Rh₂Y₃Sb₃ (R3m) by r²SCAN -> conventional cell volume (hexagonal axes, 24 atoms) 569.8 Å³, volume per atom 23.74 Å³
Pd₂In₃Mg₂Sr (Cm) by optPBE-vdW -> volume of the unit cell 377.0 Å³, number of formula units Z 2
TiNbV2N4 (P3m1) by PBE -> unit cell volume (Z = 1) 89.26 Å³
hexagonal NiSrO₃ by r²SCAN+U -> volume of the conventional unit cell 118.6 Å³, number of formula units Z 2, volume per atom 11.86 Å³
ErKTe₂ (R3̄m) by r²SCAN+rVV10 -> volume of the unit cell (hexagonal axes, 12 atoms) 410.9 Å³
Ca₃P₂As₄Cl₄ (P3m1) by optB88-vdW -> unit-cell volume 318.8 Å³, number of atoms in the cell 13, volume per atom 24.52 Å³
ThMo2Tc3O14 (R-3m) by r²SCAN+U -> volume of the unit cell (hexagonal axes, 60 atoms) 936.0 Å³
LiGaH4 (C2221) by r²SCAN -> unit cell volume 312.7 Å³, number of formula units Z 4